DFT results

C4H21NO6 [P21/m] by r²SCAN+rVV10 -> unit cell volume (64 atoms) 481.9 Å³, volume per atom 7.530 Å³
yttrium scandium antimonide YSc₃Sb₄ [Pm3̄m] by PET-OMAD-S (machine-learned potential) -> unit cell volume 205.0 Å³, number of atoms in the cell 8
lead cadmium tin selenide PbCdSn₂Se₄ [C2/m] by PET-MAD-S 1.6 (machine-learned potential) -> unit cell volume 430.5 Å³, number of atoms in the cell 16
neodymium terbium bromide NdTbBr₅ [P2₁/m] by r²SCAN+rVV10 -> unit cell volume (Z = 2) 415.1 Å³
HfTiV2O8 [P2] by MACE-MPA-0 (machine-learned potential) -> unit cell volume 147.9 Å³, number of atoms in the cell 12, volume per atom 12.33 Å³
Sb₂SeS₂ [Pnma] by r²SCAN+rVV10 -> unit cell volume (Z = 4) 562.0 Å³, volume per atom 28.10 Å³
indium gallium aluminum arsenide InGa₂AlAs₄ [Cm] by PET-OMAD-S (machine-learned potential) -> unit cell volume (16 atoms) 385.5 Å³
Ba2Sc2Ag2S4TeSe [Amm2] by SevenNet-0 (machine-learned potential) -> unit cell volume 603.1 Å³, number of formula units Z 2
SrZrSi₂O₇ [Cmcm] by rigid-ion Morse (force field) -> unit cell volume (44 atoms) 581.5 Å³, volume per atom 13.22 Å³
Hf-Ir-Ag-Sn compound Hf₂IrAgSn₂ [R3m] by LDA -> unit cell volume (hexagonal axes) 373.5 Å³, number of atoms in the cell 18
CuGaSi₂As₄ [I4̄2m] by r²SCAN -> unit cell volume (Z = 2) 336.6 Å³, volume per atom 21.04 Å³
lithium difluorophosphate [C2/m] by r²SCAN -> unit cell volume (Z = 4) 358.6 Å³
zinc cadmium oxide ZnCdO₂ [P4/mmm] by PBEsol -> unit cell volume 45.98 Å³, number of formula units Z 1, volume per atom 11.49 Å³
Cs-K-Ag-Bi compound CsK₂Ag₃Bi₂ [R3̄m] by r²SCAN+rVV10 -> unit cell volume (hexagonal axes, Z = 3) 787.4 Å³, volume per atom 32.81 Å³
magnesium scandium iridium germanide MgScIrGe [F4̄3m] by MACE-MPA-0 (machine-learned potential) -> unit cell volume 261.5 Å³, number of atoms in the cell 16
WPCl [P-6m2] by PBE+D3(BJ) -> unit cell volume 101.6 Å³, number of atoms in the cell 6, volume per atom 16.93 Å³
Ni-Cu compound NiCu₅ [P2/m] by PBE -> unit cell volume (6 atoms) 70.52 Å³, volume per atom 11.75 Å³
ScInSeS [R3m] by HSE06+D3 -> unit cell volume (hexagonal axes, 12 atoms) 273.4 Å³
Cs2Li3Br5 [C2/m] by PBEsol -> unit cell volume (20 atoms) 603.7 Å³
Pb₂GeSi₅ [P3m1] by SCAN -> unit cell volume 199.2 Å³, number of formula units Z 1
niobium manganese silicide Nb₂Mn₂Si [C2/m] by r²SCAN -> unit cell volume 719.5 Å³, number of atoms in the cell 50
germanium dioxide [P2₁] by PET-OMAD-S (machine-learned potential) -> unit cell volume (12 atoms) 196.1 Å³
Ta₂Zr₄CN₅ [P3m1] by PBE -> unit cell volume 146.6 Å³, number of formula units Z 1
lithium strontium antimonide Li₂SrSb₂ [I4/mmm] by r²SCAN -> unit cell volume (Z = 2) 255.9 Å³